DFT (r2SCAN) predicts that cubic DyRhTe (F4̄3m) has a density of 9.56 g/cm³ and an energy above competing phases of -54 meV/atom.
DFT (r2SCAN) gives hexagonal NaCaBO₃ (P6̄2m) a density of 2.69 g/cm³, an energy above competing phases of 22 meV/atom and a cohesive energy of 5.73 eV/atom.
DFT (r2SCAN) gives orthorhombic SrReO₄Cl (Pmn2₁) a density of 5.30 g/cm³ and a cohesive energy of 5.48 eV/atom.
PBEsol+DMFT at 600 K with a fixed double counting gives hexagonal Mn₄AsTe₃ (P6̄m2) (double counting: fixed, kelvin: 600) a magnetic ions' share of the states at the poorer edge of the gap by DMFT, taken as 0 if there is no gap or a wide band sets it of 0.0 % and a mean lasting moment of the Mn atoms by DMFT of 4.0 μB.
DFT (r2SCAN) predicts that CsBi2F7 (P-3m1) has a density of 7.00 g/cm³, an energy above competing phases of 89 meV/atom and a cohesive energy of 3.77 eV/atom.
DFT (PBEsol) predicts that rhombohedral InAl₃As₄ (R3m) has a mean electron effective mass of 0.08 m_e.
LAK predicts that InAlN2 (R-3m) has a calculated band gap of 2.80 eV. In the lab, Al0.5In0.5N (alloy, wurtzite, P63mc) shows an optical gap of 2.56 eV (film, sputtered on sapphire, degenerate n-type 10^20-10^21 cm-3, Burstein-Moss shifted).
DFT (r2SCAN) gives trigonal Ca₇La₂Os (P3̄m1) a density of 2.98 g/cm³ and a cohesive energy of 3.06 eV/atom.
r2SCAN linear response, mean field gives KPdF3 (I4/mcm) a mean-field Néel temperature by linear response of 973 K.
DFT (PBEsol) predicts that BaSrNBr (R3m) (-1.2% uniaxial strain along [0001]) has a volume of 26.0 Å³/atom.
r2SCAN with spin-orbit coupling gives tetragonal LiAgIn₂Te₄ (I4̄) a split-off energy of the valence edge in r2SCAN of 0.689 eV, a spin splitting at the valence edge in r2SCAN of 1 meV, a Rashba coefficient of the valence edge in r2SCAN of 0.11 eV Å, a share of the valence edge's spins on one axis in r2SCAN of 50 % and an overall share of the valence edge's spins on one axis in r2SCAN of 50 %.
r2SCAN+rVV10 with independent particles and HSE06's gap predicts that monoclinic Al₂Te₃ (Cc) (gap: HSE06, wavelength: 589, thickness: 500) has a spread of the onset of absorption between polarisations of 0.25 eV, an absorption coefficient at 589 nm of 0.00 per μm, a limiting solar efficiency of a film 500 nm thick of 14.3 % and an electronic permittivity by independent particles of 7.33.